Calculated properties

Within r2SCAN+rVV10 shifted to the HSE06 gap, Tl₂BaO₂ [No. 166] is found to have a computed absorption edge offset above Eg of 0.31 eV, an absorption threshold for vertical transitions at α = 10 μm⁻¹ of 3.09 eV, a 589 nm absorption coefficient due to k-conserving transitions of 0.00 per μm and an ideal solar cell efficiency η (thickness L = 0.5 μm, direct absorption) of 8.5 %.
NbVCr [No. 74] was studied in DFT (r2SCAN), where its mean Bader charge on niobium atoms equals 0.61 e, its mean Bader charge on vanadium atoms equals 0.12 e and its mean Bader charge on chromium atoms equals -0.72 e.